{"formula": "copper Σ5(210) tilt boundary with boron and molybdenum impurities", "xc": "PBE", "specific grain-boundary energy [J m⁻²]": -0.856, "work of separation (WoS) [J m⁻²]": 2.93, "segregation energy of the most weakly bound solute [eV]": -1.93, "grain boundary excess volume per unit area [angstrom]": 0.919}
{"formula": "tantalum Σ5(210) tilt boundary with boron and beryllium impurities", "xc": "PBE", "specific grain-boundary energy [J m⁻²]": -0.950, "embrittling potency [eV per solute]": -0.795, "grain boundary excess volume per unit area [angstrom]": 0.855}
{"formula": "Fe Σ3(112) grain boundary with two Zr atoms", "xc": "spin-polarised PBE", "specific grain-boundary energy [J m⁻²]": -0.502, "solute segregation energy ΔE_seg [eV per solute]": -0.601, "segregation energy of the most weakly bound solute [eV]": -0.840, "grain boundary excess volume per unit area [angstrom]": 2.30}